We ran r²SCAN on MnFe14Ga(010) in No. 65 (terminated by 8 Fe over MnFe6Ga) and found that its E_vac − E_F is 4.81 eV.
We ran r²SCAN+rVV10 on the 121Sb Mössbauer spectrum of Ba2Sc2Sb2S in I4/mmm and found that its Sb Mössbauer isomer shift with respect to InSb is 1.35 mm/s, its electric quadrupole interaction parameter eQV_zz for antimony is 0.35 mm/s, its antimony electric field gradient (V_zz) is -0.80 ×10²¹ V/m² and its antimony electric field gradient (EFG) asymmetry parameter is 0.00.
We ran r²SCAN shifted to the HSE06 gap on Ca2YPaN4 in P2/m and found that its calculated E_onset − E_g is 0.21 eV, its optical absorption edge at 10 μm⁻¹ (direct transitions only) is 2.96 eV, its direct optical absorption coefficient α at λ = 589 nm is 0.00 per μm and its ideal solar cell efficiency η (thickness L = 0.5 μm, direct absorption) is 13.2 %.
When wurtzite ZnTe in P63mc is calculated with r²SCAN (remark: signs depend on the cell's orientation), the nonlinear optical coefficient d33 is 59.9 pm/V and the nonlinear optical coefficient d31 is -21.0 pm/V.
Experiment gives Sn (Fd-3m) a bulk modulus of 42.6 GPa (α (diamond cubic)). We ran PBE0 on diamond cubic Sn and found that its B_0 is 45 GPa.
When Zr2AgSe4 in I41/amd is calculated with r²SCAN, the DOS near E_F (about ±0.4 eV) is 0.436 states/eV per atom.
When Ba3LaRuO6 in R-3c is calculated with r²SCAN (remark: the magnetic order is undecided), the net magnetization is 0.00 μB per atom.
When Au8In2Sb in No. 12 is calculated with r²SCAN, the closest Au–Au contact distance is 2.74 angstrom, the shortest Au–Sb bond length is 2.77 angstrom and the shortest Au–In bond length is 2.83 angstrom.
When Y3NiTe in No. 12 is calculated with r²SCAN+rVV10, the E above hull is 35 meV per atom, the crystal binding energy relative to isolated atoms is 4.86 eV atom⁻¹, the crystallographic density D_x is 5.86 g cm⁻³ and the energy of formation including the spin-orbit interaction is -0.773 eV atom⁻¹.
We ran r²SCAN on YFe2Ge2 in No. 139 and found that its wavenumber shift per unit pressure of the highest-lying mode is 3.6 cm-1/GPa, its mode Grüneisen parameter γ(ω_max) is 1.59, its smallest Gruneisen parameter of phonon modes at 50 cm-1 and above is 1.59 and its K is 112 GPa.
When Ca8Mg in No. 139 is calculated with r²SCAN, the real part of the relative permittivity at 633 nm is -9.8 and the imaginary dielectric function ε_2(633 nm) is 4.5.
We ran r²SCAN+rVV10 on Pmmn CrSBr(001) on top of R-3 CaMgC2O6(10-11) and found that its work of separation is 0.20 J/m^2, its closest atomic contact across the interface is 3.07 angstrom and its dipole-induced potential shift at the interface is -0.17 eV.
When SrCu2In2 in C2/m is calculated with r²SCAN, the unscreened Drude ħω_p is 5.34 eV, the lowest bare plasma energy over all polarisations is 4.71 eV, the energy of the lowest-lying plasmon is 10.86 eV, the plasmonic figure of merit −ε′/ε″ at 633 nm is 0.59, the solar absorptivity of the opaque material is 36 % and the fraction of daylight transmitted by a 10-nm-thick film is 39 %.
We ran r²SCAN+U on Ca2TiMoO6 in No. 2 and found that its E above hull is 5 meV per atom and its crystallographic density D_x is 4.58 g cm⁻³.
When Cs5Au4F in No. 79 is calculated with r²SCAN, the fluorine electric field gradient (V_zz) is -0.072 ×10²¹ V/m² and the fluorine electric field gradient (EFG) asymmetry parameter is 0.00.
We ran r²SCAN on ZrMnSi2 in Immm and found that its Zr 4d orbital occupancy per atom is 3.3, its occupied Zr 4d band centre relative to E_F is -2.62 eV, its Mn 3d orbital occupancy per atom is 5.9, its occupied Mn 3d band centre relative to E_F is -2.31 eV, its Si 3p orbital occupancy per atom is 2.9 and its occupied Si 3p band centre relative to E_F is -3.73 eV.
When a titanium dopant on a tantalum site (TiTa) in Ta2Mn3Ge in No. 166 (substituted fraction x = 1/8) is calculated with GGA-PBEsol, the DOS near E_F (about ±0.4 eV) is 0.976 states/eV per atom, the spin polarisation near the Fermi level is 44.96 %, the net spin magnetic moment per cell is 10.86 Bohr magnetons and the max. atomic spin moment m_s is 1.070 Bohr magnetons.
When TiNi2Cu in No. 59 is calculated with r²SCAN, the frequency of the highest phonon mode is 293 cm-1, the mean vibrational frequency is 198 cm-1, the T_D derived from the average phonon frequency is 381 K, the largest frequency gap in the phonon band structure is 0 cm-1, the zero-point vibrational energy (ZPVE) is 36.9 meV per atom and the specific heat at constant volume at 298 K is 0.402 kJ/(kg K).
We ran r²SCAN+rVV10 on C2H16B9N in No. 4 and found that its electron effective mass is 2.20 m0.
When AgCu3O2 in No. 166 is calculated with HSE, the calculated band gap E_g is 1.95 eV.
When an oxygen–silicon defect pair (ON–SiN) in β-Si3N4 in No. 176 is calculated with HSE, the metastable double donor level (+/2+) above E_v is 3.18 eV, the metastable double donor level (+/2+) below E_c is 2.59 eV, the metastable donor level (0/+) above E_v is 1.88 eV, the metastable donor level (0/+) below E_c is 3.90 eV, the metastable triple acceptor level (3-/2-) above E_v is 5.59 eV and the metastable triple acceptor level (3-/2-) below E_c is 0.18 eV.
When C10H20MnO12 in No. 2 is calculated with r²SCAN+U+rVV10, the E_form is -0.78 eV atom⁻¹.
When La5As4N in I4 is calculated with r²SCAN+rVV10 shifted to the HSE06 gap, the calculated E_onset − E_g is 0.32 eV, the optical absorption edge at 10 μm⁻¹ (direct transitions only) is 1.10 eV, the direct optical absorption coefficient α at λ = 589 nm is 32 per μm and the ideal solar cell efficiency η (thickness L = 0.5 μm, direct absorption) is 2.3 %.
When Mn6Si5 in Ibam is calculated with r²SCAN+SOC, the magnetization due to electron spin is 1.29 T.